{"formula": "SiH8", "sg": "I-4m2", "xc": "HSE06+D3", "calculated band gap [eV]": 8.63}
{"formula": "tetragonal RhBi4(110) slab", "sg": "P4/nbm", "case": "slab thickness = 6.6 Å", "xc": "r2SCAN+SOC", "calculated band gap [eV]": 0.00, "experimental value": "bulk RhBi4 (hexagonal): band gap = 0 eV (a metal, no gap)"}
{"formula": "triclinic C3H6N8", "sg": "P-1", "case": "at p = 1 GPa", "xc": "HSE06+D3(BJ)", "calculated band gap [eV]": 5.24}
{"formula": "tetragonal SrGa6", "sg": "P4/mmm", "xc": "DFT-r2SCAN", "calculated band gap [eV]": 0.00}
{"formula": "trigonal VMoSiC3", "sg": "P3m1", "xc": "mBEEF", "calculated band gap [eV]": 0.00}
{"formula": "orthorhombic CuPtRhS4", "sg": "Imma", "xc": "DFT-HSE06", "calculated band gap [eV]": 1.28}
{"formula": "orthorhombic SrHf4N6", "sg": "Cmcm", "xc": "DFT-r2SCAN", "calculated band gap [eV]": 0.88}
{"formula": "TiSSe", "sg": "C2", "case": "C2 order", "xc": "DFT (LDA)", "calculated band gap [eV]": 1.12}
{"formula": "rhombohedral TaS2", "sg": "R-3m", "xc": "DFT (LDA)", "calculated band gap [eV]": 0.00}
{"formula": "cubic AlTe", "sg": "Fm-3m", "xc": "HISS", "calculated band gap [eV]": 0.00}
{"formula": "tetragonal BaAu2O4", "sg": "I4_1/a", "xc": "PBEsol+D3", "calculated band gap [eV]": 1.39}
{"formula": "monoclinic MgP3O9", "sg": "Cc", "xc": "DFT-HSE06", "calculated band gap [eV]": 1.26}
{"formula": "Sc3TaNb2C6", "sg": "C2/m", "case": "(010) surface, 9.5 Å film", "xc": "DFT-HSE06", "calculated band gap [eV]": 0.00}
{"formula": "rhombohedral KSrCaNF2", "sg": "R3m", "xc": "DFT-HSE06", "calculated band gap [eV]": 2.72}
{"formula": "monoclinic BaSr2ZnTe4", "sg": "P2/m", "xc": "MN15", "calculated band gap [eV]": 2.31}
{"formula": "BeZn4S3Te2", "sg": "R3m", "case": "+1% biaxial strain in the (10-10) plane", "xc": "DFT-HSE06", "calculated band gap [eV]": 1.26}